First-principles data

formula	symmetry	theory	result
HgAl2Te4 (mercury aluminum telluride)	I-4, tetragonal	HSE06 with spin–orbit coupling	thermopower of the undoped material at 900 K assuming DOS-proportional scattering -607 uV/K
Hg2GeSiP4	I-4, tetragonal	HSE06 with spin–orbit coupling	thermopower of the undoped material at 900 K assuming DOS-proportional scattering -746 uV/K
skippenite (Bi2TeSe2)	R-3m, rhombohedral	HSE06 with spin–orbit coupling	thermopower of the undoped material at 300 K assuming DOS-proportional scattering -329 uV/K; thermopower of the undoped material at 600 K assuming DOS-proportional scattering -164 uV/K; thermopower of the undoped material at 900 K assuming DOS-proportional scattering -110 uV/K